Formula, Symmetry, Case, Theory, Density of states within about 0.2 eV of the Fermi level [states/eV per atom]
SrHg3Ga, I4mm, -, HSE, 0.372
CaCu, P63/mmc, on the lattice of SrCu, PBEsol+SOC, 0.618
LaAgMgAl4, No. 123, -, r²SCAN, 0.363
TaWV2C4, C2/m, -, vdW-DF3-opt1, 0.439